Simulation summary

In the lab, LiNbO3 (R3c) shows a smallest direct gap of 4.3 eV (single crystal, 298 K, direct transition) and a band gap of 4.2 eV (trigonal, single crystal).
Q: What does GW (G₀W₀@r²SCAN) give for ferroelectric lithium niobate?
A: The calculated Eg (direct) is 5.44 eV, the QP renormalization factor Z_VBM is 0.75, the quasiparticle weight at the conduction band minimum is 0.79, the calculated band gap with SOC is 5.33 eV and the calculated Eg^dir (with SOC) is 5.41 eV.